{"compound": "PtNi5", "space_group": "P-6m2", "method": "GGA-PBEsol", "unit cell volume (6 atoms) [Å³]": 68.96, "volume per atom [Å³]": 11.49}
{"compound": "RuGe", "space_group": "Pm-3m", "method": "GGA-PBEsol", "unit cell volume (Z = 1) [Å³]": 27.01}